Calculated properties

According to PBEsol+DMFT, Ru2B3 [P63/mmc] has a largest persistent d-electron local moment in the paramagnet of 0.047 μB, a largest instantaneous d-shell magnetic moment of 1.512 μB and a QP mass enhancement of 1.118.
According to PBEsol+DMFT, Be substituting for Fe in FeCo2Ga [Fm-3m] (1 in 8) has a largest persistent d-electron local moment in the paramagnet of 2.568 μB and a largest instantaneous d-shell magnetic moment of 2.776 μB.
At the PBEsol+DMFT level, CuPdSbO [P4/nmm, no. 129] (using the PdCuAsO cell parameters) shows a largest persistent d-electron local moment in the paramagnet of 0.182 μB, a largest instantaneous d-shell magnetic moment of 0.790 μB and a QP mass enhancement of 1.304.
At the PBEsol+DMFT level, RuLa2LiO6 [C2/m, no. 12] shows a largest persistent d-electron local moment in the paramagnet of 2.298 μB and a largest instantaneous d-shell magnetic moment of 2.623 μB.
At the PBEsol+DMFT level, Cr6N2AsP [I-42m, no. 121] shows a largest persistent d-electron local moment in the paramagnet of 0.644 μB, a largest instantaneous d-shell magnetic moment of 2.140 μB and a QP mass enhancement of 1.663.
According to PBEsol+DMFT, Sc2RuPt [P4/mmm] (+2% biaxial strain in the (100) plane) has a largest persistent d-electron local moment in the paramagnet of 0.033 μB, a largest instantaneous d-shell magnetic moment of 1.422 μB and a QP mass enhancement of 1.017.
According to PBEsol+DMFT, Zn2Fe [I4/mmm, no. 139] has a largest persistent d-electron local moment in the paramagnet of 1.959 μB and a largest instantaneous d-shell magnetic moment of 2.356 μB.
At the PBEsol+DMFT level, MoMnAs [F-43m] shows a largest persistent d-electron local moment in the paramagnet of 0.128 μB, a largest instantaneous d-shell magnetic moment of 1.877 μB and a QP mass enhancement of 1.251.
According to PBEsol+DMFT, Al3Ni2 [Immm] has a largest persistent d-electron local moment in the paramagnet of 0.030 μB, a largest instantaneous d-shell magnetic moment of 0.946 μB and a QP mass enhancement of 1.149.
According to PBEsol+DMFT, Ir2RuSi2 [P-3m1, no. 164] has a largest persistent d-electron local moment in the paramagnet of 0.119 μB, a largest instantaneous d-shell magnetic moment of 1.409 μB and a QP mass enhancement of 1.100.
According to PBEsol+DMFT, MnFeAgAl3 [I4/mmm] has a largest persistent d-electron local moment in the paramagnet of 1.932 μB, a largest instantaneous d-shell magnetic moment of 2.499 μB and a QP mass enhancement of 3.626.
According to PBEsol+DMFT, pentavanadium octasulfide [C2/m, no. 12] ((100) plane strained biaxially by +1.5%) has a largest persistent d-electron local moment in the paramagnet of 2.120 μB, a largest instantaneous d-shell magnetic moment of 2.501 μB and a QP mass enhancement of 2.449.
According to PBEsol+DMFT, Mn2CAs2O2 [C2/m, no. 12] has a largest persistent d-electron local moment in the paramagnet of 4.779 μB and a largest instantaneous d-shell magnetic moment of 4.802 μB.
At the PBEsol+DMFT level, FeB-type titanium monosilicide shows a largest persistent d-electron local moment in the paramagnet of 0.096 μB, a largest instantaneous d-shell magnetic moment of 1.638 μB and a QP mass enhancement of 1.137.
At the PBEsol+DMFT level, Pd2PtMg [P4/mmm, no. 123] shows a largest persistent d-electron local moment in the paramagnet of 0.045 μB, a largest instantaneous d-shell magnetic moment of 0.614 μB and a QP mass enhancement of 1.036.
According to PBEsol+DMFT, NiMn2Cr [Fm-3m, no. 225] has a largest persistent d-electron local moment in the paramagnet of 1.832 μB and a largest instantaneous d-shell magnetic moment of 2.653 μB.